At the r²SCAN+rVV10 level, orthorhombic Nb2S5 [Pmma, orthorhombic] shows a magnetic moment per formula unit of 0.00 μB.
At the r²SCAN+rVV10 level, orthorhombic Cs2Ce2Se5 [Cmce, orthorhombic] shows a magnetic moment of 0.00 μB/formula unit.
According to r²SCAN+rVV10, AgHgSI [Pmc21] has a magnetic moment of 0.00 μB/formula unit.
At the r²SCAN+U level, Mn4Pd9O26 [Pnnm] shows a net magnetic moment of 0.00 μB per formula unit.
At the TASK level, trigonal CaOsRuO6 [P312, trigonal] (remark: doubtful) shows a magnetic moment of 0.00 μB/formula unit.
According to r²SCAN, Pt2NiSi [Fmmm] has a total magnetic moment of 0.00 μB per formula unit.
At the r²SCAN+rVV10 level, tetragonal CsAgZnTe2 [I-4m2, tetragonal] shows a net magnetic moment of 0.00 μB per formula unit.
According to r²SCAN, Na2Au [I4/mcm] has a total magnetic moment of 0.00 μB per formula unit.